Calculated properties

PtS in P42/m, interstitial Cu, in the growth that favours it most by r²SCAN with HSE06 band edges => formation energy with Fermi level at valence band top (charge +1) 0.56 eV, formation energy with Fermi level at valence band top (charge 0) 1.77 eV
Zn3TeS2 in Cc, interstitial S, in the growth that favours it most by r²SCAN with HSE06 band edges (remark: further charges may be stable) => formation energy with Fermi level at valence band top (charge +2) 2.27 eV, formation energy with Fermi level at valence band top (charge 0) 2.82 eV, formation energy with Fermi level at valence band top (charge -2) 7.01 eV
AgCuAl2Te4 in I-42m, Te vacancy, in the growth that favours it most by r²SCAN+rVV10 with HSE06 band edges => formation energy with Fermi level at valence band top (charge +2) 2.37 eV, formation energy with Fermi level at valence band top (charge +1) 3.04 eV, formation energy with Fermi level at valence band top (charge 0) 2.14 eV, formation energy with Fermi level at valence band top (charge -2) 4.76 eV, formation energy with Fermi level at valence band top (charge -3) 6.72 eV
PbTiO₃ in C2/c, Pb self-interstitial, at the allowed chemical potentials that minimize its formation energy by r²SCAN with HSE06 band edges (remark: further charges may be stable) => formation energy with Fermi level at valence band top (charge +4) -4.58 eV, formation energy with Fermi level at valence band top (charge +2) -3.24 eV, formation energy with Fermi level at valence band top (charge +1) -0.94 eV, formation energy with Fermi level at valence band top (charge 0) 1.83 eV, formation energy with Fermi level at valence band top (charge -1) 5.47 eV, formation energy with Fermi level at valence band top (charge -2) 8.07 eV
chalcopyrite CdSiAs₂ in I4̄2d, Al substituting for Si, at the allowed chemical potentials that minimize its formation energy by r²SCAN with HSE06 band edges => formation energy with Fermi level at valence band top (charge 0) 0.75 eV, formation energy with Fermi level at valence band top (charge -1) 0.77 eV
BaTeS₃ in Pnma, N substituting for S, Wyckoff 8d, x = 0.12, y = 0.51, z = 0.84, optimal growth conditions for forming this defect by r²SCAN+rVV10 with HSE06 band edges => formation energy with Fermi level at valence band top (charge +3) 2.00 eV, formation energy with Fermi level at valence band top (charge +2) 2.13 eV, formation energy with Fermi level at valence band top (charge 0) 3.75 eV, formation energy with Fermi level at valence band top (charge -1) 4.83 eV
AgIn(SO₄)₂ in C2/m, F substituting for O, most favourable growth environment for this defect, position 4i, (x, y, z) = (0.27, 0, 0.11) by r²SCAN with HSE06 band edges => formation energy with Fermi level at valence band top (charge +1) -0.64 eV, formation energy with Fermi level at valence band top (charge -1) 4.04 eV
stibnite Sb₂S₃, O substituting for S, 4c position, (x, y, z) = (0.2, 0.25, 0.31), growth chemical potentials minimizing the defect's E_form by r²SCAN+rVV10 with HSE06 band edges (remark: further charges may be stable) => formation energy with Fermi level at valence band top (charge +4) -0.36 eV, formation energy with Fermi level at valence band top (charge +2) 0.79 eV, formation energy with Fermi level at valence band top (charge 0) 0.54 eV, formation energy with Fermi level at valence band top (charge -1) 2.52 eV, formation energy with Fermi level at valence band top (charge -2) 3.72 eV
HP2-SiS₂, S self-interstitial, at the allowed chemical potentials that minimize its formation energy by r²SCAN with HSE06 band edges => formation energy with Fermi level at valence band top (charge +2) 0.54 eV, formation energy with Fermi level at valence band top (charge +1) 0.41 eV, formation energy with Fermi level at valence band top (charge 0) 1.08 eV, formation energy with Fermi level at valence band top (charge -1) 5.15 eV, formation energy with Fermi level at valence band top (charge -2) 8.03 eV
Ca₃VN₃ in Cmcm, S substituting for N, Wyckoff position 8g (0.19, 0.62, 0.25), chemical potential limit giving the lowest defect formation energy by r²SCAN with HSE06 band edges => formation energy with Fermi level at valence band top (charge 0) 1.94 eV, formation energy with Fermi level at valence band top (charge -1) 3.85 eV
beta-Zn₂P₂O₇, Cu substituting for Zn, at the allowed chemical potentials that minimize its formation energy by r²SCAN with HSE06 band edges => formation energy with Fermi level at valence band top (charge -1) 3.88 eV
ordered RbZnAs₀.₅P₀.₅ in P6̄m2, As on the Zn site, position 1c, fractional coordinates 1/3, 2/3, 0, growth conditions minimizing the defect's E_f by r²SCAN+rVV10 with HSE06 band edges (remark: further charges may be stable) => formation energy with Fermi level at valence band top (charge +1) 0.91 eV, formation energy with Fermi level at valence band top (charge 0) 1.33 eV, formation energy with Fermi level at valence band top (charge -1) 2.22 eV